When AuInNb₆ (P4/mmm) is calculated with DFT (r2SCAN), the magnetization M is 0.00 μB per atom.
When FSSm (P4/nmm) is calculated with mTASK, the magnetization M is 1.67 μB per atom.
We ran DFT (r2SCAN) on AlRhF6 (R-3) (at 600 K) and found that its grain-interior phonon thermal conductivity parallel to a at 100 nm grain size is 6.1 W/(m·K), its κL ∥ b (within one 100 nm grain) is 6.1 W/(m·K) and its κL ∥ c (within one 100 nm grain) is 8.6 W/(m·K).
We ran r2SCAN with HSE06 band edges on a Mn_Al center in tetragonal aluminium sulphide (atomic position 8e: 0, 0.25, 0.2) (remark: further charges may be stable) and found that its no. of unpaired e⁻ (charge -1) is 5.
We ran HSE06+D3(BJ) on Hf₃S₄Se₂ (P3m1) and found that its wavenumber of the lowest-lying optical phonon at the Brillouin zone centre (negative if imaginary) is 23.73 cm⁻¹.
When GeS₈V₄ (F-43m) is calculated with DFT (r2SCAN), the mean atomic volume is 18.1 Å³ per atom.
When CaN₂NiSn (P4/nmm) is calculated with DFT (r2SCAN), the mean atomic volume is 17.0 Å³ per atom.
We ran r2SCAN+U+rVV10 on Cr2O5 (Pmmn) (at 300 K) and found that its 3rd-order/2nd-order force ratio in percent for thermal displacements with classical statistics is 15, its Γ_4ph as a percentage of Γ_total for heat-carrying phonons is 19 and its coherences' conductivity κC as a percentage of total lattice thermal conductivity is 4.
When CaNbSbO6 (Cm) is calculated with hybrid DFT (HSE06), the theoretical bandgap is 4.60 eV.
When a Se_Te center in GeTe₆Ti (C2/m) (Wyckoff 4i, x = 0.37, y = 0, z = 0.54, growth conditions giving the defect its lowest formation energy) is calculated with r2SCAN+rVV10 with HSE06 band edges, the E_form at the VBM (q = 0) is 0.29 eV and the E_form at the VBM (q = -2) is 1.79 eV.
We ran DFT (r2SCAN) on the Si_C-Oᵢ complex in 4H-carborundum (P6₃mc) and found that its transition level (+2/0) above Ev is 0.94 eV and its transition level (0/-2) above Ev is 2.33 eV.
We ran DFT (r2SCAN) on Pt₄Sc₃Y₂ (P2₁/c) and found that its 4d-projected local density of states at the Fermi level per eV per yttrium atom is 0.74, its 3d-projected local density of states at the Fermi level per eV per scandium atom is 0.80 and its 5d-projected local density of states at the Fermi level per eV per platinum atom is 0.12.
We ran DFT (r2SCAN) on Ca₂N₄PuU (P2/m) and found that its magnetization M is 0.75 μB per atom.
We ran DFT (r2SCAN) on Ni₂RuTi₃ (P4/mmm) and found that its product of resistivity and electron mean free path along the least favourable axis is 33.5 ×10⁻¹⁶ Ω m².
We ran r2SCAN+rVV10 on AgHf2Se4 (P2/m) and found that its formation energy is -1.17 eV per atom.
When C₂CuNa (P4/mmm) (uniaxial strain ε = +0.5% along [100]) is calculated with r2SCAN+D4, the wavenumber of the lowest-lying optical phonon at the Brillouin zone centre (negative if imaginary) is 100.1 cm⁻¹.
We ran DFT (r2SCAN) on STi₂Zr (Cmcm) and found that its formation energy is -0.97 eV per atom.
When BaLu2CuO5 (Pnma) is calculated with r2SCAN+U, the mean local plus induced spin moment per Cu atom is 1 μ_B.
We ran r2SCAN+rVV10 on C₁₂H₁₈O₄ (Cc) and found that its E_above_hull is 204 meV/atom, its cohesive energy is 4.56 eV per atom and its density is 1.36 g/cm^3.
We ran r2SCAN shifted to the HSE06 gap on CaWON2 (P1) and found that its refractive index at 589 nm nearly normal to the ac plane is 3.14, its refractive index n for 589 nm light polarised at 22° to the c axis is 3.46 and its refractive index at 589 nm for light polarized at 4° to a is 3.87.
When interstitial Ta in B-Ta2O5 (C2/c) (in the growth that favours it most) is calculated with r2SCAN with HSE06 band edges (remark: further charges may be stable), the defect formation enthalpy with the Fermi energy at midgap is -4.91 eV.
We ran DFT (r2SCAN) on Ba2Zn3Sn4Ge (P-4m2) and found that its DOS at EF is 0.26 per eV per atom.
When Cs₂Li₂P₂Se₆ (C2/m) is calculated with r2SCAN+rVV10, the average Bader volume per Cs atom is 39.1 Å^3, the average Bader volume per Li atom is 4.0 Å^3, the average Bader volume per P atom is 14.8 Å^3 and the average Bader volume per Se atom is 39.4 Å^3.
When C16H13BrOS (Cc) is calculated with r2SCAN+rVV10 shifted to the HSE06 gap, the n(0) is 1.97, the clamped-ion dielectric permittivity ε(∞) is 3.89, the n(589 nm) is 2.17, the Δn (long-wavelength limit) is 0.734, the birefringence at 589 nm is 1.129 and the direct absorption onset at α = 1 μm⁻¹ is 2.72 eV.